PBEsol predicts that W2MoNi (P4/mmm, No. 123) has a unit cell volume of 57.07 Å³ and a number of formula units Z of 1.